DFT results

r2SCAN gives NaSr$_{2}$Au$_{4}$ in P-1 a formation energy of -0.63 eV per atom.
r²SCAN+SOC gives WZrGe$_{2}$ in P-6m2 a formation energy of -0.09 eV per atom.
rev-vdW-DF2 predicts that AuNCO in Pm has a formation energy of 0.52 eV per atom.
r2SCAN gives MnCo7 in P-6m2 a formation energy of 0.07 eV per atom.
MACE-MPA-0+D3(BJ) (machine-learned potential) predicts that BaSc$_{2}$HfO$_{6}$ in P4/mmm has a formation energy of -3.10 eV per atom.
r2SCAN gives KCr3Te3 in P63/m a formation energy of -0.56 eV per atom.
r²SCAN+D3 gives wurtz-stannite Cu$_{2}$CdSiS$_{4}$ a formation energy of -0.64 eV per atom.
rVV10 gives CaMgRb$_{2}$I$_{6}$ in Pm a formation energy of -1.71 eV per atom.
r²SCAN+D4 gives Sr$_{2}$LiO$_{2}$Br in R-3m (remark: doubtful: it includes the strain energy of another functional's geometry) a formation energy of -2.58 eV per atom.
r2SCAN predicts that Nb2NiGe in P21/m has a formation energy of -0.39 eV per atom.
r2SCAN predicts that LaMgON in Pca2$_{1}$ has a formation energy of -2.17 eV per atom.
r²SCAN+rVV10 predicts that RbTl$_{2}$SnBr$_{5}$ in Cmcm has a formation energy of -1.11 eV per atom.
r2SCAN gives BaCd$_{2}$Sb in P4mm a formation energy of -0.46 eV per atom.
PET-MAD-S 1.6 (machine-learned potential) predicts that YSF in C2/m has a formation energy of -3.32 eV per atom.
r²SCAN+D3(BJ) gives GaAlS$_{3}$ in Cmc2$_{1}$ a formation energy of -1.10 eV per atom.
r2SCAN predicts that Ag$_{7}$Al$_{3}$ in C2/m has a formation energy of -0.03 eV per atom.